Calculated properties

- manganese orthosilicate in Pnma: revPBE+D3 (remark: D3 may have made this false) spin moment at the Mn site 4.13 Bohr magnetons [observed: ordered moment = 2.56 μB (tephroite, single crystal, for Mn, 20 K, M1 site, antiferromagnetic component, in applied magnetic field, polarized neutron diffraction)]